Computed values

Within r2SCAN, BaMgPd2Zn2 [P-3m1] is found to have an atomic volume of 21.5 Å^3/atom.
KAg2Cd2F7 [Imm2] was studied in r²SCAN shifted to the HSE06 gap, where its energy at which direct absorption first reaches 1 per micrometre equals 3.80 eV, its calculated blueshift of the absorption onset from the bandgap equals 1.18 eV, its energy at which direct absorption first reaches 10 per micrometre equals 5.92 eV, its α_dir(589 nm) equals 0.00 per μm and its theoretical maximum power conversion efficiency of a 0.5 μm thick solar cell from direct absorption equals 0.3 %.
SrCaMnTiO6 [Pma2] was studied in HSE06, where its calculated energy band gap equals 2.04 eV.
Within r²SCAN+U, Cs2Ni(SO4)2·6H2O [P21/c] is found to have a C11 of 42.6 GPa, a C12 of 20.5 GPa, a C13 of 25.5 GPa, a C22 of 48.5 GPa, a C23 of 15.4 GPa and a C33 of 44.2 GPa.
Within HSE06, Na2Fe2Cl7 [P21] is found to have a calculated energy band gap of 1.79 eV.
Within r2SCAN, LiCe2In3 [P63/mmc] is found to have an electric field gradient (EFG) Vzz at lithium nuclei of 0.07 ×10²¹ V/m², an asymmetry parameter η of the Li EFG tensor of 0.02, a magnitude of CQ(Li) of 0.063 MHz, a highest ν_NQR(Li) of 0.031 MHz, an electric field gradient (EFG) Vzz at indium nuclei of 12.2 ×10²¹ V/m² and an asymmetry parameter η of the In EFG tensor of 0.50.
Within r²SCAN+rVV10, Zn3HfPN5 [Cm] is found to have an E_hull (compound itself excluded from the hull) of 19 meV per atom.
K2Np2VS6 [C2/m] was studied in r²SCAN+rVV10, where its calculated energy band gap equals 0.42 eV.
Within r2SCAN, HfTi4Sn [P6/mmm] is found to have a per-atom electron population of the occupied Hf(5d) states of 3.2, an occupied Hf 5d band centre relative to EF of -1.58 eV, a per-atom electron population of the occupied Ti(3d) states of 3.0, an occupied Ti 3d band centre relative to EF of -1.13 eV, a per-atom electron population of the occupied Sn(5s) states of 1.3 and an occupied Sn 5s band centre relative to EF of -8.20 eV.
Within r2SCAN, Nd2Te4O11 [C2/c] is found to have an average Bader volume of Nd of 15.8 Å³, an average Bader volume of Te of 18.2 Å³ and an average Bader volume of O of 14.5 Å³.
Within HSE06, LaPrO2Br2 [P4mm] (remark: 4f levels left out) is found to have a calculated lowest direct bandgap of 5.32 eV.
CaLaPS [R3m] was studied in r²SCAN + spin-orbit coupling, where its energy separation of the spin-split valence bands equals 0.00 meV, its conduction-electron spin splitting equals 0.00 meV and its conduction band spin splitting parameter αc equals 0.09 eV Å.
NaBa4Am3O12 [Im-3m] was studied in r2SCAN, where its formation energy from the elements equals -2.83 eV atom⁻¹.
The (10-10) surface of Zn2Mo3O8 [P63mc] (ending in 2 O over Zn2O2) was studied in r²SCAN+U, where its displacement of surface oxygen atoms away from the middle of the slab equals -0.06 angstrom.
SrCu11 [I41/amd] was studied in r2SCAN, where its unscreened intraband plasma energy equals 5.19 eV, its smallest principal Drude plasma energy ħω_p equals 4.81 eV, its energy of the lowest-lying plasmon equals 7.49 eV, its −ε′/ε″ (633 nm) equals 1.0, its solar absorptance αs (opaque) equals 25 % and its daylight transmission at 10 nm thickness equals 36 %.
Within r²SCAN+rVV10, Ba3Al2Bi4 [C2/c] is found to have a nearest-neighbour Al–Bi distance of 2.76 angstrom and a nearest-neighbour Ba–Bi distance of 3.47 angstrom.
Within r2SCAN, Cs2Sr2(CO3)3 [I213] is found to have a Pugh's ratio B/G of 2.52, a longitudinal wave velocity of 4.04 km/s, a transverse wave speed cT of 2.06 km/s, an average sound velocity of 2.31 km/s, a θ_Debye of 273 K and a minimum lattice contribution to the thermal conductivity of 0.72 W/(m K).
O 1s core electrons in ordered inverse spinel Mg2TiO4 (reference: IrO2, in space group 136) was studied in r2SCAN, where its binding energy relative to the valence band maximum equals 527.66 eV, its core-level shift (CLS) equals -2.34 eV, its initial-state component of the XPS chemical shift equals -4.14 eV and its final-state relaxation component of ΔBE equals 1.80 eV.
Within optB88-vdW, Pd5GeP [P4/mmm] is found to have a formation energy from the elements of -0.40 eV atom⁻¹.
Within r2SCAN, Au3O2(CO3)2 [P21/c] is found to have an average Bader volume of Au of 18.9 Å³, an average Bader volume of C of 3.4 Å³ and an average Bader volume of O of 14.2 Å³.
Within r²SCAN+rVV10, graphite-structured C (0001) with an Au (001) overlayer (remark: this method failed its lab check) is found to have a work of separation of 0.49 J m-2, a work of adhesion (limited to the metal's work of cohesion) of 0.49 J m-2 and a contact angle of 130 deg. Experiment gives Au on C (diamond) a work of adhesion of 0.12 J/m² (liquid metal, contact angle).
Within r²SCAN+rVV10 and r²SCAN, InGaTe3 [Cc] is found to have a maximum thickness-shear electromechanical coupling coefficient k² of 1.0 %, a largest effective transverse piezoelectric coefficient of a clamped film of 0.20 C m⁻² and a maximum piezoelectric energy-harvesting figure of merit (FOM) of 0.35 GPa.
Within r²SCAN+rVV10, AgSn2Te4 [R-3m] is found to have an area-normalized exfoliation energy of 19.8 meV Å⁻², an exfoliation energy of 43 meV per atom, a single-layer electronic density of states at the Fermi energy of 0.28 per eV per atom, a work function of the layer of 5.13 eV and a single-layer thickness (outermost atoms, center to center) of 10.43 angstrom.
Cs2MnBr6 [Fm-3m] was studied in PBEsol, where its bulk modulus B0 equals 11 GPa.
Within GW (G0W0@r²SCAN), BaLa2NiO5 [Immm] is found to have a calculated energy band gap of 3.04 eV.
Within r²SCAN+rVV10, TlScP2S6 [Fdd2] is found to have an electric field gradient (EFG) Vzz at phosphorus nuclei of 0.21 ×10²¹ V/m² and an asymmetry parameter η of the P EFG tensor of 0.15.
Within r2SCAN, NdScSb [I4/mmm] (remark: 4f levels left out) is found to have a calculated energy band gap of 0.00 eV.
A La–Lu defect pair (LaHf–LuHf) in monoclinic HfO2 was studied in HSE06, where its defect magnetic moment μ in the q = -2 state equals 0 μB.
Within r²SCAN+U, Al4Mo6O15 [R-3c] is found to have a Young's modulus (Y) of 257 GPa.
Within HSE06, the (010) facet of Mg3Se2Te [Cc] (13.0 Å thin film) is found to have a calculated smallest direct gap of 3.393 eV.
C4H10F4GeS2 [P21/c] (at 6 gigapascals) was studied in r²SCAN+D3(BJ), where its minimum optical phonon frequency ω_min at the Γ point (imaginary modes negative) equals 22.75 cm^-1.
Sc2CuGe3 [P-6m2] was studied in LDA, where its DOS within ~0.2 eV of EF equals 0.440 states/eV per atom.